Simulation summary

| crystal | space group | functional | result |
|---|---|---|---|
| As2 P1 S1 Y4 | P2/m | r²SCAN | states at the Fermi level per eV per atom of its element (Y 4d) 0.32; states at the Fermi level per eV per atom of its element (As 4s) 0.001; states at the Fermi level per eV per atom of its element (As 4p) 0.067; states at the Fermi level per eV per atom of its element (P 3p) 0.061; states at the Fermi level per eV per atom of its element (S 3p) 0.043 |
| Mo4 Nb5 Ni1 | P4/mmm | r²SCAN | states at the Fermi level per eV per atom of its element (Nb 4d) 0.62; states at the Fermi level per eV per atom of its element (Mo 4d) 0.61; states at the Fermi level per eV per atom of its element (Ni 3d) 0.81 |
| Mo1 Ti2 | I4/mmm | r²SCAN | states at the Fermi level per eV per atom of its element (Ti 3d) 1.10; states at the Fermi level per eV per atom of its element (Mo 4d) 0.89 |
| SrMg4AgZn2 | R-3m | r²SCAN | states at the Fermi level per eV per atom of its element (Sr 4d) 1.10; states at the Fermi level per eV per atom of its element (Ag 4d) 0.022; states at the Fermi level per eV per atom of its element (Zn 3d) 0.005 |
| CaCuAgSi2 | I-4m2 | r²SCAN | states at the Fermi level per eV per atom of its element (Ca 3d) 0.22; states at the Fermi level per eV per atom of its element (Cu 3d) 0.11; states at the Fermi level per eV per atom of its element (Ag 4d) 0.074; states at the Fermi level per eV per atom of its element (Si 3p) 0.35 |
| Ac1 Ce1 N4 V1 | Cmcm | r²SCAN | states at the Fermi level per eV per atom of its element (Ce 5d) 0.010; states at the Fermi level per eV per atom of its element (Ce 4f) 0.080; states at the Fermi level per eV per atom of its element (Ac 6d) 0.010; states at the Fermi level per eV per atom of its element (Ac 5f) 0.008; states at the Fermi level per eV per atom of its element (V 3d) 0.049; states at the Fermi level per eV per atom of its element (N 2p) 0.074 |
| La3 Rh4 Sn2 | C2/m | r²SCAN | states at the Fermi level per eV per atom of its element (La 5d) 0.47; states at the Fermi level per eV per atom of its element (La 4f) 0.064; states at the Fermi level per eV per atom of its element (Rh 4d) 0.38; states at the Fermi level per eV per atom of its element (Sn 5s) 0.031; states at the Fermi level per eV per atom of its element (Sn 5p) 0.45 |
| Al6 Ba1 Ni1 | P4/mmm | r²SCAN | states at the Fermi level per eV per atom of its element (Ba 5d) 0.36; states at the Fermi level per eV per atom of its element (Ni 3d) 0.17; states at the Fermi level per eV per atom of its element (Al 3p) 0.23 |
| Y3Au4Al7 | C2/m | r²SCAN | states at the Fermi level per eV per atom of its element (Y 4d) 0.53; states at the Fermi level per eV per atom of its element (Au 5d) 0.061; states at the Fermi level per eV per atom of its element (Al 3p) 0.20 |
| Cr1 Rh7 | Fm-3m | r²SCAN | states at the Fermi level per eV per atom of its element (Cr 3d) 0.80; states at the Fermi level per eV per atom of its element (Rh 4d) 0.97 |
| MgAg8In2 | C2/m | r²SCAN | states at the Fermi level per eV per atom of its element (Ag 4d) 0.038; states at the Fermi level per eV per atom of its element (In 5s) 0.088; states at the Fermi level per eV per atom of its element (In 5p) 0.48 |
| La3 P4 Pd7 | C2/m | r²SCAN | states at the Fermi level per eV per atom of its element (La 5d) 0.21; states at the Fermi level per eV per atom of its element (La 4f) 0.039; states at the Fermi level per eV per atom of its element (Pd 4d) 0.26; states at the Fermi level per eV per atom of its element (P 3p) 0.34 |
| Au1 La2 Se1 | Cmcm | r²SCAN+rVV10 | states at the Fermi level per eV per atom of its element (La 5d) 0.78; states at the Fermi level per eV per atom of its element (La 4f) 0.11; states at the Fermi level per eV per atom of its element (Au 5d) 0.056; states at the Fermi level per eV per atom of its element (Se 4p) 0.063 |
| Ga1 In4 Sn5 | Cmmm | r²SCAN | states at the Fermi level per eV per atom of its element (In 5s) 0.17; states at the Fermi level per eV per atom of its element (In 5p) 0.28; states at the Fermi level per eV per atom of its element (Ga 4s) 0.13; states at the Fermi level per eV per atom of its element (Ga 4p) 0.28; states at the Fermi level per eV per atom of its element (Sn 5s) 0.085; states at the Fermi level per eV per atom of its element (Sn 5p) 0.45 |
| La2 Pd1 Zn1 | P21/m | r²SCAN | states at the Fermi level per eV per atom of its element (La 5d) 1.12; states at the Fermi level per eV per atom of its element (La 4f) 0.11; states at the Fermi level per eV per atom of its element (Pd 4d) 0.14; states at the Fermi level per eV per atom of its element (Zn 3d) 0.010 |
| CaBi3Ru4O14 | C2 | r²SCAN | states at the Fermi level per eV per atom of its element (Ca 3d) 0.007; states at the Fermi level per eV per atom of its element (Bi 6s) 0.021; states at the Fermi level per eV per atom of its element (Bi 6p) 0.098; states at the Fermi level per eV per atom of its element (Ru 4d) 0.79; states at the Fermi level per eV per atom of its element (O 2p) 0.079 |
| Cs2 O12 Sc1 Te3 | R-3m | r²SCAN | states at the Fermi level per eV per atom of its element (Sc 3d) 0.054; states at the Fermi level per eV per atom of its element (Te 5s) 0.001; states at the Fermi level per eV per atom of its element (Te 5p) 0.008; states at the Fermi level per eV per atom of its element (O 2p) 0.46 |
| Ag4 Au1 Pt1 | C2/m | r²SCAN | states at the Fermi level per eV per atom of its element (Pt 5d) 0.28; states at the Fermi level per eV per atom of its element (Ag 4d) 0.045; states at the Fermi level per eV per atom of its element (Au 5d) 0.071 |
| Cu1 Ge2 Mg2 Ni1 | Ibam | r²SCAN | states at the Fermi level per eV per atom of its element (Ni 3d) 0.80; states at the Fermi level per eV per atom of its element (Cu 3d) 0.13; states at the Fermi level per eV per atom of its element (Ge 4s) 0.043; states at the Fermi level per eV per atom of its element (Ge 4p) 0.62 |
| Nd1 Ni2 Sb2 | P4/nmm | r²SCAN | states at the Fermi level per eV per atom of its element (Nd 5d) 0.44; states at the Fermi level per eV per atom of its element (Ni 3d) 0.46; states at the Fermi level per eV per atom of its element (Sb 5s) 0.032; states at the Fermi level per eV per atom of its element (Sb 5p) 0.24 |
| Ag2 Ba1 Eu1 | Pmn21 | r²SCAN | states at the Fermi level per eV per atom of its element (Ba 5d) 0.85; states at the Fermi level per eV per atom of its element (Eu 5d) 0.72; states at the Fermi level per eV per atom of its element (Eu 4f) 0.21; states at the Fermi level per eV per atom of its element (Ag 4d) 0.026 |
| Rh8InSb2 | Immm | r²SCAN | states at the Fermi level per eV per atom of its element (Rh 4d) 0.86; states at the Fermi level per eV per atom of its element (In 5s) 0.080; states at the Fermi level per eV per atom of its element (In 5p) 0.12; states at the Fermi level per eV per atom of its element (Sb 5s) 0.030; states at the Fermi level per eV per atom of its element (Sb 5p) 0.26 |
| Co4 Fe1 | I4/mmm | r²SCAN | states at the Fermi level per eV per atom of its element (Fe 3d) 0.39; states at the Fermi level per eV per atom of its element (Co 3d) 0.77 |
| Al8 Ca1 La3 | R3m | r²SCAN | states at the Fermi level per eV per atom of its element (Ca 3d) 0.51; states at the Fermi level per eV per atom of its element (La 5d) 0.99; states at the Fermi level per eV per atom of its element (La 4f) 0.12; states at the Fermi level per eV per atom of its element (Al 3p) 0.45 |
| ScHfPd2 | Fm-3m | r²SCAN | states at the Fermi level per eV per atom of its element (Sc 3d) 0.88; states at the Fermi level per eV per atom of its element (Hf 5d) 1.18; states at the Fermi level per eV per atom of its element (Pd 4d) 0.27 |
| Mn1 Nb1 Se4 V1 | Cm | r²SCAN | states at the Fermi level per eV per atom of its element (Mn 3d) 0.060; states at the Fermi level per eV per atom of its element (Nb 4d) 0.67; states at the Fermi level per eV per atom of its element (V 3d) 0.22; states at the Fermi level per eV per atom of its element (Se 4p) 0.047 |
| Sc5NiPd4 | P4/mmm | r²SCAN | states at the Fermi level per eV per atom of its element (Sc 3d) 0.63; states at the Fermi level per eV per atom of its element (Ni 3d) 0.47; states at the Fermi level per eV per atom of its element (Pd 4d) 0.18 |
| Cu3 O12 Pd4 | Im-3 | r²SCAN | states at the Fermi level per eV per atom of its element (Cu 3d) 0.40; states at the Fermi level per eV per atom of its element (Pd 4d) 0.55; states at the Fermi level per eV per atom of its element (O 2p) 0.26 |
| Al3 Sc12 Zn1 | P4/mmm | r²SCAN | states at the Fermi level per eV per atom of its element (Sc 3d) 0.97; states at the Fermi level per eV per atom of its element (Zn 3d) 0.016; states at the Fermi level per eV per atom of its element (Al 3p) 0.18 |
| Au1 Rh1 V2 | P4/mmm | r²SCAN | states at the Fermi level per eV per atom of its element (V 3d) 1.15; states at the Fermi level per eV per atom of its element (Rh 4d) 0.55; states at the Fermi level per eV per atom of its element (Au 5d) 0.18 |
| Ag5 Mn1 Se5 | C2/m | r²SCAN | states at the Fermi level per eV per atom of its element (Ag 4d) 0.15; states at the Fermi level per eV per atom of its element (Mn 3d) 0.25; states at the Fermi level per eV per atom of its element (Se 4p) 0.54 |
| B6 Cr1 Ti2 | P6/mmm | r²SCAN | states at the Fermi level per eV per atom of its element (Ti 3d) 0.34; states at the Fermi level per eV per atom of its element (Cr 3d) 0.66; states at the Fermi level per eV per atom of its element (B 2p) 0.041 |